Simulation summary

Within HSE06, tetragonal YNi2GeP [No. 107] (cell parameters taken from YRu2GeP) is found to have a calculated band gap of 0.0 eV.
Within HSE06, antifluorite Rb2O [No. 225] is found to have a calculated band gap of 2.6 eV.